Simulation summary

Calculations on WO3 [No. 60] with r²SCAN+U yield a high-frequency dielectric constant of 5.21, a lowest optical phonon frequency at Γ of -28 1/cm, a highest optical phonon frequency for q → 0 including the nonanalytic term of 1078 1/cm and a static birefringence Δn(0) of 11.14. In experiments on WO3 (P21/c), the electronic permittivity is 5 (300 K).

With r²SCAN and r²SCAN+rVV10, we obtain for CsHf2Br9 [No. 13] a high-frequency dielectric constant of 3.53, an ionic dielectric constant of 2.57, a refractive index n of 1.88, a birefringence of 0.051, a below-bandgap Fresnel reflectance of 0.093 and an electronic contribution to the polarizability of 43.3 Å³ per formula unit.

Calculations on MoSeS [P-3m1] with r²SCAN and r²SCAN+rVV10 yield a high-frequency dielectric constant of 12.3, an ionic dielectric constant of 0.21, a refractive index n of 3.51, a birefringence of 1.474, a below-bandgap Fresnel reflectance of 0.310 and an electronic contribution to the polarizability of 11.1 Å³ per formula unit.

With HSE06 hybrid DFT, we obtain for CaZr4O9 [No. 12] a high-frequency dielectric constant of 4.23, a refractive index n of 2.06, a birefringence of 0.102, a below-bandgap Fresnel reflectance of 0.119 and an electronic contribution to the polarizability of 21.5 Å³ per formula unit.

With HSE06 hybrid DFT, we obtain for ErAl3C3 [No. 194] a high-frequency dielectric constant of 9.23, a refractive index n of 3.04, a birefringence of 0.157, a below-bandgap Fresnel reflectance of 0.255 and an electronic contribution to the polarizability of 15.1 Å³ per formula unit.

Calculations on C2H2N8O3Pb [No. 15] with r²SCAN and r²SCAN+rVV10 yield a high-frequency dielectric constant of 3.66, an ionic dielectric constant of 9.05, a refractive index n of 1.91, a birefringence of 0.380, a below-bandgap Fresnel reflectance of 0.098 and an electronic contribution to the polarizability of 18.7 Å³ per formula unit.

With HSE06 hybrid DFT, we obtain for NaFeF3 [No. 63] a high-frequency dielectric constant of 2.17, a refractive index n of 1.47, a birefringence of 0.041, a below-bandgap Fresnel reflectance of 0.037 and an electronic contribution to the polarizability of 3.93 Å³ per formula unit.

Calculations on Ca2ZrVO6 [No. 14] with HSE06 hybrid DFT yield a high-frequency dielectric constant of 4.73, a refractive index n of 2.17, a birefringence of 0.055, a below-bandgap Fresnel reflectance of 0.137 and an electronic contribution to the polarizability of 15.7 Å³ per formula unit.

Calculations on Rb7BaHfNb7O24 [No. 160] with r2SCAN meta-GGA yield a high-frequency dielectric constant of 4.72, a lowest optical phonon frequency at Γ of 87 1/cm, a highest optical phonon frequency for q → 0 including the nonanalytic term of 864 1/cm and an average frequency of the IR-active modes of 158 1/cm.

Calculations on Li2GeO3 [No. 36] with r2SCAN meta-GGA yield a high-frequency dielectric constant of 2.86, an ionic dielectric constant of 3.55, a refractive index n of 1.69, a birefringence of 0.035, a below-bandgap Fresnel reflectance of 0.066 and an electronic contribution to the polarizability of 5.79 Å³ per formula unit. When it is measured, the refractive index is 1.73 (orthorhombic, at 589 nm).

Calculations on NaDyCu6O8 [No. 200] with PBEsol+U, on the structure from r²SCAN+U yield a high-frequency dielectric constant of 10.02.

With r²SCAN and r²SCAN+rVV10, we obtain for W2MoTe6 [No. 156] a high-frequency dielectric constant of 13.8, an ionic dielectric constant of 0.78, a refractive index n of 3.72, a birefringence of 1.558, a below-bandgap Fresnel reflectance of 0.332 and an electronic contribution to the polarizability of 46.3 Å³ per formula unit.

With r2SCAN meta-GGA, we obtain for Ba2GaSbO6 [No. 225] a high-frequency dielectric constant of 4.56, an ionic dielectric constant of 14.0, a refractive index n of 2.13, a birefringence of 0.000, a below-bandgap Fresnel reflectance of 0.131 and an electronic contribution to the polarizability of 16.9 Å³ per formula unit.

Calculations on LaBS3 [No. 33] with r2SCAN meta-GGA yield a high-frequency dielectric constant of 5.92, an ionic dielectric constant of 8.24, a refractive index n of 2.43, a birefringence of 0.114, a below-bandgap Fresnel reflectance of 0.174 and an electronic contribution to the polarizability of 15.8 Å³ per formula unit.

Calculations on MnFe3Te4 [No. 8] with r²SCAN+U and HSE06 yield a high-frequency dielectric constant of 7.31, an ionic dielectric constant of 1.84, a refractive index n of 2.70, a birefringence of 0.165, a below-bandgap Fresnel reflectance of 0.212 and an electronic contribution to the polarizability of 38.5 Å³ per formula unit.

With HSE06 hybrid DFT, we obtain for CsTmCoS3 [No. 63] a high-frequency dielectric constant of 4.79, a refractive index n of 2.19, a birefringence of 0.342, a below-bandgap Fresnel reflectance of 0.139 and an electronic contribution to the polarizability of 20.5 Å³ per formula unit.